Within r2SCAN+rVV10, the cubic LaSn₃ (110)/tetragonal BaSrTi₂O₆ (100) [perovskite (110)] interface (remark: this method failed a lab check: work of separation) is found to have a work of separation of 1.27 J/m².